Formula & Symmetry & Theory & Remark & Result \\
\hline
HfTiO$_{4}$ (hafnium titanate) & Pmn2$_{1}$, No. 31 & MACE-MPA-0 (machine-learned potential) & - & unit cell volume 230.8 Å³; number of atoms in the cell 12 \\
Ba1 Mn1 O6 Sr1 Te1 & F$\bar{4}$3m, No. 216 & r2SCAN & not the ground state & unit cell volume 538.6 Å³; number of formula units Z 4; volume per atom 13.46 Å³ \\
Mg1 Sc1 Y2 & P4/mmm, No. 123 & r2SCAN & - & unit cell volume (Z = 1) 114.2 Å³ \\
O7 Si2 Sr1 Ti1 & Cmcm, No. 63 & PBEsol & - & unit cell volume 546.1 Å³; number of atoms in the cell 44 \\
Ba3 Br4 Cl2 & P1, No. 1 & r2SCAN & - & unit cell volume (Z = 4) 1173 Å³; volume per atom 32.57 Å³ \\
Cd1 Cl5 Co1 Tl1 & C2/c, No. 15 & r2SCAN+U+rVV10 & - & unit cell volume (Z = 4) 857.3 Å³; volume per atom 26.79 Å³ \\
Gd1 Ir1 & Cmcm, No. 63 & r2SCAN & - & unit cell volume 175.2 Å³; number of atoms in the cell 8 \\
Sr6ZrO8 & Fm-3m & r2SCAN & - & unit cell volume 1044 Å³; number of atoms in the cell 60 \\
Y4InAl & P-6m2 & PET-OMat-S (machine-learned potential) & - & unit cell volume 164.8 Å³; number of atoms in the cell 6 \\
Au2 P1 Rb1 Se4 & I222, No. 23 & r2SCAN+SOC & - & unit cell volume (Z = 2) 474.9 Å³ \\
Au4 Zn1 & R$\bar{3}$m, No. 166 & PET-OMat-S (machine-learned potential) & - & unit cell volume (hexagonal axes) 261.2 Å³; number of atoms in the cell 15 \\
CaIr2Sb2 & P4/nmm & r2SCAN & - & unit cell volume (10 atoms) 212.7 Å³ \\